First-principles data

Co₄GeLa₂N₂Si (No. 38), no spin; r²SCAN; theoretical bandgap: 0.00 eV
Cl₂FPb (No. 139); GW (G0W0@HSE06); theoretical bandgap: 2.72 eV
CaCuGa₂Pd (No. 119), at 2.5 GPa; DFT-LDA; theoretical bandgap: 0.00 eV
Br₂INbO (No. 5); DD-r²SCANH; theoretical bandgap: 2.55 eV
As₄SiSnZn₂ (No. 121), at 0.5 GPa; HISS; theoretical bandgap: 1.12 eV
Al₃H₇S (No. 156); HSE; theoretical bandgap: 4.75 eV
BiFeO₄ (No. 109); HSE; theoretical bandgap: 1.15 eV
C₆Cl₂N₄S₂ (No. 14); HSE; theoretical bandgap: 1.66 eV